crystal, symmetry, method, remark, result
monoclinic VNbTa2O10, Pm, PBEsol, doubtful: the cell isn't fully relaxed, volume of the conventional unit cell (14 atoms) 229.0 Å³
orthorhombic AlAgNiCo, Pmm2, MS-B86bl, -, volume of the conventional unit cell 52.88 Å³; number of atoms in the cell 4